DFT results

formula & symmetry & theory & remark & net moment per formula unit [μB] \\
\hline
As1 Ca1 Sc1 & I4/mmm, tetragonal & PBEsol & - & 0.57 \\
Ga1 Mo1 Ti2 & Fm-3m, cubic & r2SCANh & - & 0.00 \\
La1 Mg1 Ni4 & F-43m, cubic & r2SCAN & - & 0.73 \\
WNF & P63cm & r2SCAN & - & 0.00 \\
Co2 Ge1 O5 & Pnma, orthorhombic & r2SCAN+U & - & 4.0 \\
AlSbO4 & Pna21 & r2SCAN+rVV10 & - & 0.00 \\
RbK3S2 & P-4m2 & HSE06 & - & 0.00 \\
Co2 O5 Rb6 & P4_2/mnm, tetragonal & PBE+U & - & 0.00 \\
Mn4GaPb3 & R3 & mBEEF & another spin order may be lower & 15.85 \\
K3 Na1 O1 & Pm-3m, cubic & r2SCAN & - & 0.00 \\
Ba1 O5 Pd1 Pr2 & P4/mbm, tetragonal & r2SCAN & 4f moments left out & 0.00 \\
As1 Co3 Mn3 P1 Sb1 & P-6, hexagonal & PBE & another spin order may be lower & 9.54 \\